First-principles data

Compound & Symmetry & Method & Result \\
\hline
GaIn3AsN2Sb & Cm, no. 8 & r2SCAN meta-GGA & volume of the conventional unit cell 338.7 Å³; number of atoms in the cell 16 \\
La2GeI2 & P3m1, no. 156 & r²SCAN+rVV10 & volume of the conventional unit cell 186.9 Å³; number of formula units Z 1 \\